DFT results

Crystal	Space group	Functional	Result
In3Sb2	P-3m1	hybrid DFT (HSE06)	electronic DOS in a window of about ±0.2 eV centered on the Fermi energy 0.309 states/eV per atom
CaRhGa3	I4mm	PBEsol+DMFT	max. long-lived d moment (PM state) 0.028 Bohr magnetons; largest instantaneous d-shell moment m_inst 1.114 Bohr magnetons; quasiparticle mass renormalisation 1.032